compound; space group; functional; result
Ag2CdSnSe2S2; Fmm2; r²SCAN + SOC; "energy separation of the spin-split valence bands 3 meV; linear spin-splitting coefficient for holes 0.11 eV Å; spin splitting of the conduction band 6 meV; conduction-band spin-splitting constant α 0.53 eV Å"
La2AgInSe5; Cmc21; r²SCAN + SOC; "energy separation of the spin-split valence bands 10 meV; linear spin-splitting coefficient for holes 0.35 eV Å; spin splitting of the conduction band 0.00 meV; conduction-band spin-splitting constant α 0.15 eV Å"
C4H18B12; C2/c; r²SCAN + SOC; "energy separation of the spin-split valence bands 0.00 meV; linear spin-splitting coefficient for holes 0.00 eV Å; spin splitting of the conduction band 0.00 meV; conduction-band spin-splitting constant α 0.00 eV Å"
BiGaWO6; P-31c; r²SCAN + SOC; "energy separation of the spin-split valence bands 0.00 meV; linear spin-splitting coefficient for holes 0.00 eV Å; spin splitting of the conduction band 0.00 meV; conduction-band spin-splitting constant α 0.00 eV Å"
Ba3InP3; Pnma, No. 62; r²SCAN + SOC; "energy separation of the spin-split valence bands 0.00 meV; linear spin-splitting coefficient for holes 0.00 eV Å; spin splitting of the conduction band 0.00 meV; conduction-band spin-splitting constant α 0.00 eV Å"
LaGaTeO6; P-31c, No. 163; r²SCAN + SOC; "energy separation of the spin-split valence bands 0.00 meV; linear spin-splitting coefficient for holes 0.00 eV Å; spin splitting of the conduction band 0.00 meV; conduction-band spin-splitting constant α 0.00 eV Å"
C12H22Br2MgN10O6; P-1; r²SCAN + SOC; "energy separation of the spin-split valence bands 0.00 meV; linear spin-splitting coefficient for holes 0.00 eV Å; spin splitting of the conduction band 0.00 meV; conduction-band spin-splitting constant α 0.00 eV Å"
ThAg2P2; P-3m1, No. 164; r²SCAN + SOC; "energy separation of the spin-split valence bands 0.00 meV; linear spin-splitting coefficient for holes 0.00 eV Å; spin splitting of the conduction band 0.00 meV; conduction-band spin-splitting constant α 0.00 eV Å"
ordered FrBr0.5Cl3.5; I4/mmm, No. 139; r²SCAN + SOC; "energy separation of the spin-split valence bands 0.00 meV; linear spin-splitting coefficient for holes 0.00 eV Å; spin splitting of the conduction band 0.00 meV; conduction-band spin-splitting constant α 0.00 eV Å"
Ba2CdUO6; C2/m; r²SCAN + SOC; "energy separation of the spin-split valence bands 0.00 meV; linear spin-splitting coefficient for holes 0.00 eV Å; spin splitting of the conduction band 0.00 meV; conduction-band spin-splitting constant α 0.00 eV Å"
C10H7F2MnO2; P-1, No. 2; r²SCAN + SOC; "energy separation of the spin-split valence bands 0.00 meV; linear spin-splitting coefficient for holes 0.00 eV Å; spin splitting of the conduction band 0.00 meV; conduction-band spin-splitting constant α 0.00 eV Å"
K2CaCdP2; Ibam; r²SCAN + SOC; "energy separation of the spin-split valence bands 0.00 meV; linear spin-splitting coefficient for holes 0.00 eV Å; spin splitting of the conduction band 0.00 meV; conduction-band spin-splitting constant α 0.00 eV Å"
C12H8N6; P21/c; r²SCAN + SOC; "energy separation of the spin-split valence bands 0.00 meV; linear spin-splitting coefficient for holes 0.00 eV Å; spin splitting of the conduction band 0.00 meV; conduction-band spin-splitting constant α 0.00 eV Å"
C10H13Br2N; Fdd2, No. 43; r²SCAN + SOC; "energy separation of the spin-split valence bands 0.00 meV; spin splitting of the conduction band 3 meV"
LiNbAs2O7; P1, No. 1; r²SCAN + SOC; "energy separation of the spin-split valence bands 5 meV; spin splitting of the conduction band 0.00 meV"
BaSb2Se4; P21/c, No. 14; r²SCAN + SOC; "energy separation of the spin-split valence bands 0.00 meV; linear spin-splitting coefficient for holes 0.00 eV Å; spin splitting of the conduction band 0.00 meV; conduction-band spin-splitting constant α 0.00 eV Å"
K2Li2ThSe4; C2/m; r²SCAN + SOC; "energy separation of the spin-split valence bands 0.00 meV; linear spin-splitting coefficient for holes 0.00 eV Å; spin splitting of the conduction band 0.00 meV; conduction-band spin-splitting constant α 0.00 eV Å"
ordered LiBr0.2Cl0.8; C2/m, No. 12; r²SCAN + SOC; "energy separation of the spin-split valence bands 0.00 meV; linear spin-splitting coefficient for holes 0.00 eV Å; spin splitting of the conduction band 0.00 meV; conduction-band spin-splitting constant α 0.00 eV Å"
Cs3SrMg2H9; P-3m1, No. 164; r²SCAN + SOC; "energy separation of the spin-split valence bands 0.00 meV; linear spin-splitting coefficient for holes 0.00 eV Å; spin splitting of the conduction band 0.00 meV; conduction-band spin-splitting constant α 0.00 eV Å"
C9H19O4PSi; P21, No. 4; r²SCAN + SOC; "energy separation of the spin-split valence bands 0.00 meV; spin splitting of the conduction band 0.00 meV"
ordered Rb0.4Li0.6F; Ibam, No. 72; r²SCAN + SOC; "energy separation of the spin-split valence bands 0.00 meV; linear spin-splitting coefficient for holes 0.00 eV Å; spin splitting of the conduction band 0.00 meV; conduction-band spin-splitting constant α 0.00 eV Å"
C12H13BF2O4; P-1; r²SCAN + SOC; "energy separation of the spin-split valence bands 0.00 meV; linear spin-splitting coefficient for holes 0.00 eV Å; spin splitting of the conduction band 0.00 meV; conduction-band spin-splitting constant α 0.00 eV Å"
K3AsS4; Pnma; r²SCAN + SOC; "energy separation of the spin-split valence bands 0.00 meV; linear spin-splitting coefficient for holes 0.00 eV Å; spin splitting of the conduction band 0.00 meV; conduction-band spin-splitting constant α 0.00 eV Å"
K2TiPoS2; Cmcm; r²SCAN + SOC; "energy separation of the spin-split valence bands 0.00 meV; linear spin-splitting coefficient for holes 0.00 eV Å; spin splitting of the conduction band 0.00 meV; conduction-band spin-splitting constant α 0.00 eV Å"